Within r²SCAN+U, CsRb$_2$PuBr$_6$ (P2$_1$/c) is found to have an avg. Bader charge (Cs) of 0.86 e, an avg. Bader charge (Rb) of 0.87 e, an avg. Bader charge (Pu) of 1.96 e and an avg. Bader charge (Br) of -0.76 e. Within r²SCAN+rVV10, C$_{10}$H$_{10}$Cl$_2$N$_2$Si (P$\bar{1}$) is found to have an avg. Bader charge (N) of -1.51 e, an avg. Bader charge (H) of -0.04 e, an avg. Bader charge (Si) of 2.95 e, an avg. Bader charge (C) of 0.20 e and an avg. Bader charge (Cl) of -0.78 e. Mg$_6$InGa$_5$ (Immm) was studied in DFT-r2SCAN, where its avg. Bader charge (Mg) equals 1.50 e, its avg. Bader charge (In) equals -1.33 e and its avg. Bader charge (Ga) equals -1.54 e. Ba$_6$Se$_5$S (C2/m) was studied in r²SCAN+rVV10, where its avg. Bader charge (Ba) equals 1.44 e, its avg. Bader charge (Se) equals -1.44 e and its avg. Bader charge (S) equals -1.48 e. Mg3RhAg2 (P4/mmm) was studied in DFT-r2SCAN, where its avg. Bader charge (Mg) equals 1.56 e, its avg. Bader charge (Rh) equals -2.00 e and its avg. Bader charge (Ag) equals -1.34 e. Within DFT-r2SCAN, Ac1 Ba1 N4 Tc1 (#11) is found to have an avg. Bader charge (Ba) of 1.53 e, an avg. Bader charge (Ac) of 2.11 e, an avg. Bader charge (Tc) of 1.87 e and an avg. Bader charge (N) of -1.38 e. Within DFT-r2SCAN, In$_4$GaBi (Immm) is found to have an avg. Bader charge (In) of 0.13 e, an avg. Bader charge (Ga) of -0.18 e and an avg. Bader charge (Bi) of -0.34 e. Within DFT-r2SCAN, Mg$_4$Ag$_{15}$In (P4/mmm) is found to have an avg. Bader charge (Mg) of 1.57 e, an avg. Bader charge (Ag) of -0.45 e and an avg. Bader charge (In) of 0.43 e. Within r²SCAN+rVV10, K3GeTe3 (C2/c) is found to have an avg. Bader charge (K) of 0.80 e, an avg. Bader charge (Ge) of 0.36 e and an avg. Bader charge (Te) of -0.92 e. Within DFT-r2SCAN, La8ZnGa2 (C2/m) is found to have an avg. Bader charge (La) of 0.65 e, an avg. Bader charge (Zn) of -1.64 e and an avg. Bader charge (Ga) of -1.78 e. SrCu$_2$Zn$_2$ (C2/c) was studied in DFT-r2SCAN, where its avg. Bader charge (Sr) equals 1.38 e, its avg. Bader charge (Cu) equals -0.49 e and its avg. Bader charge (Zn) equals -0.19 e. Within DFT-r2SCAN, SmMoO$_4$F (P2$_1$/c) is found to have an avg. Bader charge (Sm) of 2.35 e, an avg. Bader charge (Mo) of 2.77 e, an avg. Bader charge (O) of -1.08 e and an avg. Bader charge (F) of -0.80 e. Ga$_2$Al$_4$O$_8$(O$_2$) (Pnnm) was studied in DFT-r2SCAN, where its avg. Bader charge (Ga) equals 1.97 e, its avg. Bader charge (Al) equals 2.58 e and its avg. Bader charge (O) equals -1.43 e. Within DFT-r2SCAN, Gd1 Rh1 Si2 Tc1 (#119) is found to have an avg. Bader charge (Gd) of 1.66 e, an avg. Bader charge (Tc) of -0.72 e, an avg. Bader charge (Rh) of -1.14 e and an avg. Bader charge (Si) of 0.10 e. Within DFT-r2SCAN, W$_2$Ru$_5$GaB$_2$ (P4/mbm) is found to have an avg. Bader charge (W) of 0.94 e, an avg. Bader charge (Ru) of -0.41 e, an avg. Bader charge (Ga) of 0.47 e and an avg. Bader charge (B) of -0.14 e. KMgAuTe2 (Cmme) was studied in r²SCAN+rVV10, where its avg. Bader charge (K) equals 0.84 e, its avg. Bader charge (Mg) equals 1.61 e, its avg. Bader charge (Au) equals -0.33 e and its avg. Bader charge (Te) equals -1.06 e. YSn2Te4 (Cmcm) was studied in r²SCAN+rVV10, where its avg. Bader charge (Y) equals 1.83 e, its avg. Bader charge (Sn) equals 0.77 e and its avg. Bader charge (Te) equals -0.84 e. Within DFT-r2SCAN, Ca2CoIr2 (Immm) is found to have an avg. Bader charge (Ca) of 1.36 e, an avg. Bader charge (Co) of -0.03 e and an avg. Bader charge (Ir) of -1.34 e. Within DFT-r2SCAN, Sr$_4$Pd$_3$Pt (Pmm2) is found to have an avg. Bader charge (Sr) of 1.31 e, an avg. Bader charge (Pd) of -1.24 e and an avg. Bader charge (Pt) of -1.51 e. Mn5Co (C2/m) was studied in DFT-r2SCAN, where its avg. Bader charge (Mn) equals 0.12 e and its avg. Bader charge (Co) equals -0.60 e. Within DFT-r2SCAN, LaCeAg$_2$O$_2$Se$_2$ (P4mm) is found to have an avg. Bader charge (Ag) of 0.25 e, an avg. Bader charge (La) of 2.05 e, an avg. Bader charge (Ce) of 2.03 e, an avg. Bader charge (O) of -1.34 e and an avg. Bader charge (Se) of -0.96 e. CdSnSbAs (I2$_1$2$_1$2$_1$) was studied in r²SCAN+rVV10, where its avg. Bader charge (Cd) equals 0.45 e, its avg. Bader charge (Sn) equals 0.60 e, its avg. Bader charge (Sb) equals -0.37 e and its avg. Bader charge (As) equals -0.68 e. ZrFeP (Pnma) was studied in DFT-r2SCAN, where its avg. Bader charge (Zr) equals 1.49 e, its avg. Bader charge (Fe) equals 0.09 e and its avg. Bader charge (P) equals -1.58 e. AgNiFeF$_6$ (P$\bar{3}$1c) was studied in r²SCAN+U, where its avg. Bader charge (Ag) equals 0.86 e, its avg. Bader charge (Ni) equals 1.49 e, its avg. Bader charge (Fe) equals 2.12 e and its avg. Bader charge (F) equals -0.74 e.